Bi25O38 in P1, no. 1
functional: r²SCAN
stiffness coefficient c24: 2.1 GPa
stiffness coefficient c25: -2.2 GPa
stiffness coefficient c26: 10.1 GPa
stiffness coefficient c34: 2.4 GPa
stiffness coefficient c35: -0.4 GPa
stiffness coefficient c36: -4.1 GPa